{"formula": "film of α-W(100) on TiSi(210)", "xc": "r2SCAN+rVV10", "work of separation [J/m²]": 4.32, "shortest distance across [Å]": 2.40, "contact potential [eV]": 0.0192}